Calculated properties

DFT (r2SCAN) gives the 197Au Mössbauer spectrum of cubic Ca2AuSn in Fm-3m a quadrupole splitting (Au) of 0.00 mm/s.
DFT (r2SCAN) predicts that the 197Au Mössbauer spectrum of cubic ThCu4Au in F-43m has a quadrupole splitting (Au) of 0.00 mm/s.